Simulation summary

With r2SCAN, we obtain for Mg$_2$P$_4$SiSn (space group I$\bar{4}$) a cell volume V (16 atoms) of 365.3 Å³.
With PBEsol, we obtain for CsCuO (space group I4/mmm) a cell volume V of 562.9 Å³ and a number of formula units Z of 8.